Calculated properties

TiPd8Cu2 (C2/m) was studied in r2SCAN meta-GGA, where its elastic constant (C11) equals 278 GPa, its elastic constant (C12) equals 161 GPa, its elastic constant (C13) equals 107 GPa, its elastic constant (C22) equals 223 GPa, its elastic constant (C23) equals 157 GPa and its elastic constant (C33) equals 287 GPa.
Within r2SCAN meta-GGA, GaAlF6 (R-3) is found to have an elastic constant (C11) of 105 GPa, an elastic constant (C12) of -31.1 GPa, an elastic constant (C13) of 37.8 GPa, an elastic constant (C33) of 167 GPa, an elastic constant (C44) of 81.1 GPa and an elastic constant (C14) of -33.2 GPa.
Ga7Se10 (R32) was studied in r2SCAN+rVV10, where its elastic constant (C11) equals 52.7 GPa, its elastic constant (C12) equals 13.5 GPa, its elastic constant (C13) equals 14.5 GPa, its elastic constant (C33) equals 78.0 GPa, its elastic constant (C44) equals 21.3 GPa and its elastic constant (C14) equals -2.5 GPa.
Zr4MgS8 (C2/m) was studied in r2SCAN meta-GGA, where its elastic constant (C46) equals -5.1 GPa.
Within r2SCAN+rVV10, C7H8Br2 (P-1) is found to have an elastic constant (C24) of -0.4 GPa, an elastic constant (C25) of -2.9 GPa, an elastic constant (C26) of 0.1 GPa, an elastic constant (C34) of -0.2 GPa, an elastic constant (C35) of -1.3 GPa and an elastic constant (C36) of -3.1 GPa.
nickel niobate (NiNb2O6) (C2/m) was studied in r2SCAN+U, where its elastic constant (C44) equals 70.1 GPa, its elastic constant (C55) equals 115 GPa, its elastic constant (C66) equals 64.9 GPa, its elastic constant (C15) equals 22.9 GPa, its elastic constant (C25) equals 50.2 GPa and its elastic constant (C35) equals 31.3 GPa.
RhTa5 (Cmmm) was studied in r2SCAN meta-GGA, where its elastic constant (C11) equals 309 GPa, its elastic constant (C12) equals 167 GPa, its elastic constant (C13) equals 186 GPa, its elastic constant (C22) equals 336 GPa, its elastic constant (C23) equals 178 GPa and its elastic constant (C33) equals 288 GPa.
AuRh3La6 (P2_1/m) was studied in r2SCAN meta-GGA, where its elastic constant (C44) equals 11.6 GPa, its elastic constant (C55) equals 12.3 GPa, its elastic constant (C66) equals 18.8 GPa, its elastic constant (C15) equals 1.2 GPa, its elastic constant (C25) equals 3.7 GPa and its elastic constant (C35) equals 11.9 GPa.
Within r2SCAN meta-GGA, RuAsTe (P21/c) is found to have an elastic constant (C44) of 83.8 GPa, an elastic constant (C55) of 72.9 GPa, an elastic constant (C66) of 94.8 GPa, an elastic constant (C15) of 9.5 GPa, an elastic constant (C25) of -13.2 GPa and an elastic constant (C35) of -27.7 GPa.
Within r2SCAN meta-GGA, LaPd7Cu5 (Imm2) is found to have an elastic constant (C11) of 215 GPa, an elastic constant (C12) of 114 GPa, an elastic constant (C13) of 113 GPa, an elastic constant (C22) of 229 GPa, an elastic constant (C23) of 111 GPa and an elastic constant (C33) of 244 GPa.
Within r2SCAN+rVV10, GaBiTe3 (P2_1/m) (remark: elastically unstable) is found to have an elastic constant (C11) of 38.1 GPa, an elastic constant (C12) of 7.7 GPa, an elastic constant (C13) of 7.2 GPa, an elastic constant (C22) of 56.5 GPa, an elastic constant (C23) of 10.1 GPa and an elastic constant (C33) of 40.4 GPa.
Sr2Pd4AgSn3 (P-4m2) was studied in r2SCAN meta-GGA, where its elastic constant (C11) equals 105 GPa, its elastic constant (C12) equals 54.8 GPa, its elastic constant (C13) equals 79.9 GPa, its elastic constant (C33) equals 104 GPa and its elastic constant (C66) equals 13.3 GPa.
Within r2SCAN meta-GGA, MoLa2O6 (P2_1/c) is found to have an elastic constant (C11) of 127 GPa, an elastic constant (C12) of 74.1 GPa, an elastic constant (C13) of 38.6 GPa, an elastic constant (C22) of 165 GPa, an elastic constant (C23) of 77.1 GPa and an elastic constant (C33) of 87.6 GPa.
Sr3MnN3 (P63/m) was studied in r2SCAN meta-GGA, where its elastic constant (C11) equals 98.3 GPa, its elastic constant (C12) equals 30.7 GPa, its elastic constant (C13) equals 43.5 GPa, its elastic constant (C33) equals 139 GPa and its elastic constant (C44) equals 37.6 GPa.
LaHf2Sn (Cmcm) was studied in r2SCAN meta-GGA, where its elastic constant (C44) equals 40.3 GPa, its elastic constant (C55) equals 81.1 GPa and its elastic constant (C66) equals 41.3 GPa.
Mg3Si2As4 (C2/c) was studied in r2SCAN meta-GGA, where its elastic constant (C46) equals -2.5 GPa.